First-principles data

formula & symmetry & theory & superconducting gap Δ neglecting 4f magnetic moments [meV] & relative width of the SC gap distribution (4f moments ignored) [%] & London penetration depth in the absence of 4f moments [nm] & ξ (no 4f moments) [nm] & electronic heat capacity coefficient renormalised by electron-phonon coupling [mJ/(K² mol of formula units)] & D(E$_F$) including both spins [per eV per atom] \\
\hline
Er$_4$Sb$_3$ & No. 220 & r2SCAN meta-GGA & 0.18 & 34 & 100 & 190 & 24 & 0.93 \\